We ran r2SCAN on CaNb2O6 [Pbcn] and found that its total magnetic moment per atom is 0.00 μ_B/atom.